Calculations on PbZn2Cd2GeO8 (space group No. 25) with GGA-PBE yield a volume of the unit cell of 183.7 Å³ and a number of formula units Z of 1. Calculations on Sn4HgSe5 (space group No. 166) with r²SCAN yield a volume of the conventional unit cell (hexagonal axes, 30 atoms) of 795.3 Å³ and a volume per atom of 26.51 Å³. Calculations on CaSc4Ga5 (space group P4/mmm) with r²SCAN+D3(BJ) yield a unit-cell volume of 192.1 Å³ and a number of atoms in the cell of 10. With GGA-PBEsol, we obtain for HfGe2 (space group No. 70) a volume of the conventional unit cell (Z = 8) of 414.6 Å³ and a volume per atom of 17.28 Å³. With PET-MAD-S 1.6 (machine-learned potential), we obtain for Ag2Na3H5 (space group C2/m) a cell volume V of 323.9 Å³ and a number of formula units Z of 2. With GGA-PBEsol, we obtain for Zn2CdTe3 (space group No. 186) a unit cell volume of 359.0 Å³, a number of atoms in the cell of 12 and a volume per atom of 29.92 Å³. With PBEsol+D3, we obtain for Na2BrI (space group No. 123) a cell volume V (4 atoms) of 114.3 Å³. Calculations on Al2B5N6P (space group No. 160) with r²SCAN yield a cell volume V (hexagonal axes, 42 atoms) of 336.3 Å³. Calculations on CrGd2O6 (space group No. 121) with r²SCAN yield a cell volume V of 253.9 Å³, a number of formula units Z of 2 and a volume per atom of 14.11 Å³. Calculations on Sn2V5Nb (space group No. 115) with GGA-PBE yield a cell volume V of 127.3 Å³ and a number of formula units Z of 1. With SevenNet-0 (machine-learned potential), we obtain for NbZr3O8 (space group No. 25) a cell volume V of 139.0 Å³ and a number of formula units Z of 1. With GGA-PBEsol, we obtain for Tl2PBi (space group No. 122) a cell volume of 524.4 Å³ and a number of atoms in the cell of 16. With LDA, we obtain for SbAsP2 (space group No. 1) a conventional cell volume of 85.06 Å³ and a number of formula units Z of 1. With GGA-PBEsol, we obtain for Cu2SrGeO4 (space group No. 154) a volume of the unit cell (24 atoms) of 304.7 Å³. With PET-OMat-S (machine-learned potential), we obtain for LaY3Al8 (space group P-4m2) a unit cell volume (Z = 1) of 251.3 Å³. Calculations on Cd2MgSe3 (space group No. 119) with r²SCAN yield a cell volume V of 335.6 Å³ and a number of atoms in the cell of 12.